First-principles data

* monoclinic As8Fe3Pt in P2/m, monoclinic: DFT-r2SCAN electron occupation of the 4p subshell per arsenic atom 3.4, centre of gravity of the occupied As 4p states with respect to the Fermi energy -3.73 eV
* IrNi2InC in P4/mmm: MACE-MPA-0 (machine-learned potential) maximum zone-centre phonon frequency ω_max of the modelled cell 577.4 cm-1
* film of YbHg(111) [Pm-3m] on Cu(111) [Fm-3m]: r²SCAN+rVV10 interface separation energy 2.39 J m-2, closest atomic contact across the interface 2.63 angstrom, ΔΦ (YbHg relative to Cu) -1.17 eV
* tetragonal Ba2Cu3F2O4 in I4/mmm, tetragonal, calculated at 300 K: DFT-r2SCAN lattice thermal conductivity κL 2.1 W/m·K, lattice thermal conductivity κ_pure of isotopically pure material 2.1 W/m·K, lattice thermal conductivity κL for 100 nm grains 2.0 W/m·K, thermal diffusivity α (lattice only) 0.87 mm²/s, isochoric volumetric heat capacity 2.44 MJ/(m³ K), specific-heat-weighted anharmonic phonon linewidth in percent of frequency 6.3
* orthorhombic BaCu2Ge2O7 in Pnma, orthorhombic: DFT-r2SCAN ⟨μ_spin(Cu)⟩ including induced moments 0.88 Bohr magnetons
* monoclinic Hg3SSe2 in Cc, monoclinic: r²SCAN+rVV10 theoretical band gap including spin-orbit coupling 0.00 eV
* UCoGe in P63/mmc: DFT-r2SCAN interband contribution to ε2 at 0.5 eV 19, interband contribution to ε2 at 0.75 eV 20, interband contribution to ε2 at 1 eV 34, interband contribution to ε2 at 1.25 eV 34, interband contribution to ε2 at 1.5 eV 27, interband contribution to ε2 at 2 eV 28
* film of InSe(0001) [R3m] on SrWO4(112) [I41/a]: r²SCAN+rVV10 interface separation energy 0.311 J m-2, closest atomic contact across the interface 2.89 angstrom, interface dipole potential -0.141 eV
* tetragonal FeMnZr2 in P4/mmm, tetragonal: DFT-r2SCAN plasma energy 5.69 eV, r.m.s. Fermi speed 4.34 ×10⁵ m/s, ρ·λ 7.25 ×10⁻¹⁶ Ω m², plasma frequency along the direction where it is lowest 5.58 eV, largest principal plasma frequency 5.91 eV, electrical resistivity times electron mean free path (ρ·λ) for transport along the best axis 6.28 ×10⁻¹⁶ Ω m²
* Ba2CoPaO6 in Fm-3m: r²SCAN+U m*_DOS (electrons) 19 m0, effective density of states in the conduction band at room temperature 2.1e+21 per cm³, splitting between the lowest and second-lowest conduction bands 0.00 eV, hole effective mass mh* 4.8 m0, mdh* 15 m0, effective DOS Nv (T = 300 K) 1.4e+21 per cm³
* cubic Co4PtTi in F-43m, cubic: DFT-r2SCAN site-projected magnetic moment of Ti -0.75 Bohr magnetons, site-projected magnetic moment of Co 1.90 Bohr magnetons, site-projected magnetic moment of Pt 0.24 Bohr magnetons
* CoNi2 in P-3m1: DFT-r2SCAN logarithmic volume derivative of the magnetic moment 0.49, B 221 GPa